crystal	symmetry	functional	inverse screening radius [Å⁻¹]
Ca$_2$PbCl$_6$ (calcium lead chloride)	P$\bar{6}$2m	a fit to the RPA's screening (on r²SCAN's bands)	1.30